Crystal & Symmetry & Theory & Remark & Result \\
\hline
B$_{11}$O$_{10}$S$_{7}$Si$_{2}$ & P-3 & r²SCAN+rVV10 & - & volume of the unit cell (60 atoms) 782.4 Å³ \\
Au$_{2}$Se$_{4}$SnSr & I222 & PET-OMat-S (machine-learned potential) & - & unit cell volume 474.2 Å³; number of formula units Z 2; volume per atom 29.64 Å³ \\
YHfGa6 & P4/mmm & r2SCAN meta-GGA & - & unit cell volume 143.0 Å³; number of formula units Z 1 \\
Cr$_{2}$Mo$_{3}$Nb$_{3}$ & Immm & MACE-MPA-0 (machine-learned potential) & - & unit cell volume 251.3 Å³; number of formula units Z 2 \\
C$_{2}$LaN$_{2}$Zr$_{3}$ & R-3m & r2SCAN meta-GGA & - & cell volume V (hexagonal axes, 24 atoms) 332.6 Å³ \\
Mn & P63/mmc & PET-OMAD-S (machine-learned potential) & - & volume of the conventional unit cell (6 atoms) 62.10 Å³; volume per atom 10.35 Å³ \\
IrNb & P2/m & PET-OMat-S (machine-learned potential) & - & unit cell volume 97.59 Å³; number of formula units Z 3 \\
Mg$_{3}$Se$_{2}$Te & P3m1 & HSEsol & - & unit cell volume (6 atoms) 168.7 Å³; volume per atom 28.12 Å³ \\
BPt$_{3}$Sc & Cmm2 & DFT (PBEsol) & - & volume of the conventional unit cell 290.0 Å³; number of atoms in the cell 20 \\
rock-salt scandium monosulfide & - & DFT (PBE) & - & cell volume 141.9 Å³; number of formula units Z 4; volume per atom 17.74 Å³ \\
CGe$_{2}$Si$_{5}$ & P3m1 & r2SCAN meta-GGA & - & cell volume V (Z = 1) 147.6 Å³ \\
CsAuZn & P4/nmm & r2SCAN meta-GGA & - & conventional cell volume (Z = 2) 183.9 Å³ \\
CoNi$_{3}$Si$_{4}$V$_{4}$ & Pmm2 & PET-OMat-S (machine-learned potential) & - & volume of the conventional unit cell 164.0 Å³; number of atoms in the cell 12 \\
Co$_{2}$Ni$_{4}$PdPt$_{5}$ & Imm2 & DFT (PBEsol) & - & volume of the unit cell (Z = 2) 308.3 Å³; volume per atom 12.85 Å³ \\
copper hydride & P6$_{3}$mc & r²SCAN0 & - & volume of the unit cell (Z = 2) 31.96 Å³ \\
As$_{2}$Li$_{2}$Mg & C2/m & r²SCAN+rVV10 & - & conventional cell volume 172.4 Å³; number of formula units Z 2 \\
As$_{3}$SbSn$_{2}$Zn$_{2}$ & C2 & r2SCAN meta-GGA & - & unit-cell volume (16 atoms) 428.3 Å³; volume per atom 26.77 Å³ \\
CoAl & P-6m2 & r2SCAN meta-GGA & - & conventional cell volume 24.19 Å³; number of atoms in the cell 2 \\
AgCa$_{2}$P$_{3}$Zn$_{2}$ & P6$_{3}$/mmc & r2SCAN meta-GGA & - & unit cell volume 319.0 Å³; number of formula units Z 2; volume per atom 19.94 Å³ \\
boron phosphide & P6$_{3}$/mmc & optB88-vdW & - & unit cell volume 65.53 Å³; number of formula units Z 2; volume per atom 16.38 Å³ \\
Ca$_{3}$La$_{4}$Mg$_{3}$ & P2/m & r2SCAN meta-GGA & doubtful: the cells may differ in a second way, such as a distortion that only some of them made, so their differences needn't come from the stated change & cell volume V (Z = 1) 342.7 Å³ \\
Pt$_{8}$Sn & I4/mmm & r2SCAN meta-GGA & - & conventional cell volume 282.5 Å³; number of formula units Z 2 \\
full-Heusler Fe$_{2}$GeTi & Fm-3m & MS-PBEl & - & unit cell volume 189.9 Å³; number of atoms in the cell 16 \\
tetragonal dimanganese antimonide & - & rVV10 & - & conventional cell volume 99.54 Å³; number of formula units Z 2 \\